First-principles data

PBEsol predicts that InAl$_{5}$PAs$_{5}$ (space group Pmm2, no. 25) has a computed lowest direct bandgap of 1.274 eV. r2SCAN+U gives Fe$_{2}$InO$_{4}$ (space group C2/m, no. 12) a net magnetization of 0.00 Bohr magnetons per atom.